DFT results

With r2SCAN+U fit to orders, Monte Carlo, we obtain for VO2 (vanadium dioxide) in #29 (transition: Curie) a TC from Jij fitted to energies of spin configurations of 248 K. With HSE06, we obtain for C16H16BLiO20 in #82 a theoretical energy band gap of 5.46 eV. Calculations on Ra2CrPuO6 in #225 with r2SCAN+U yield a Nv at 300 K of 4.9e+20 cm⁻³, a VB1–VB2 splitting in the spin channel of the VBM of 0.00 eV and an energy distance to the opposite-spin VBM of 0.01 eV. With r2SCAN+rVV10, we obtain for BaCuGa in #2 a DOS at the Fermi level of 0.51 per eV per atom. Calculations on CdSiAsP in #24 with r2SCAN + spin-orbit coupling yield an intrinsic thermopower at 900 K with a scattering rate proportional to the density of states of -532 uV/K. Calculations on a film of Sn(100) on BaSiO3(001) with r2SCAN+rVV10 yield a shortest interatomic distance across the interface of 2.33 angstrom and an interfacial dipole of 2.04 eV. Calculations on ScFe2Pt9 in #123 with r2SCAN yield a bulk modulus of 238 GPa. Calculations on WCrMnGa in #216 with r2SCAN yield a free-carrier plasma energy without interband screening of 2.74 eV, a lowest plasmon frequency of 21.69 eV, a solar absorptivity of the opaque material of 46 %, a visible transmittance T_vis at a film thickness of 10 nm of 12 % and an average interband ε₂ between 800 and 2500 nm of 15. Calculations on BaSi2P2 in P42mc with r2SCAN yield a C11 of 128 GPa, a C12 of 20.8 GPa, a C13 of 36.6 GPa, a C33 of 116 GPa, a C44 of 42.8 GPa and a C66 of 30.9 GPa. With r2SCAN + spin-orbit coupling, we obtain for negative charge carriers (e⁻) in Ba2Bi2O2S3 in #12 a maximum power factor per unit relaxation time (PF/τ) at 300 K of 18 ×10¹⁰ W/(m K² s), a maximum power factor per unit relaxation time (PF/τ) at 600 K of 29 ×10¹⁰ W/(m K² s) and a maximum power factor per unit relaxation time (PF/τ) at 900 K of 35 ×10¹⁰ W/(m K² s). With r2SCAN+rVV10, we obtain for Rb2AcNpSe4 in #10 an actinium electric field gradient (Vzz) of 12.4 ×10²¹ V/m² and an EFG asymmetry parameter η at the Ac site of 0.43. Calculations on Cu2Ge in #129 with r2SCAN yield a ρ × λ (worst axis) of 9.79 ×10⁻¹⁶ Ω m².